DFT results

3R-AgScO2 by the RPA on a second structure type (on r2SCAN's orbitals) → relative energy of the chalcopyrite polymorph in the random-phase approximation 262 meV/atom, absolute energy difference with respect to the chalcopyrite polymorph in the random-phase approximation 262 meV/atom